DFT results

crystal	symmetry	functional	heat capacity C_v at 50 K [J/(mol K)]	heat capacity C_v at 100 K [J/(mol K)]	heat capacity C_v at 200 K [J/(mol K)]	heat capacity C_v at 298 K [J/(mol K)]	heat capacity C_v at 600 K [J/(mol K)]	heat capacity C_v at 1000 K [J/(mol K)]
Cu2MgSnTe4	P-42m	r2SCAN+rVV10	86.4	147.2	182.4	191.2	197.6	198.4
Zn2SnSe4	I-4	r2SCAN+rVV10	63.7	119.7	156.8	165.9	172.2	173.6
monoclinic Li2SnO3	C2/c	DFT-r2SCAN	12.6	42.6	91.2	116.4	139.8	145.8
elpasolite Cs2NaYF6	Fm-3m	DFT-r2SCAN	82	152	209	229	244	247